compound; theory; interfacial energy per unit area (γ_int) [J m⁻²]
PtGa2 on Si(111); DFT (r2SCAN); 0.65